ordered HgGe0.5Si0.5As2 in #1 by PET-OMat-S (machine-learned potential) → energy of formation 0.09 eV/atom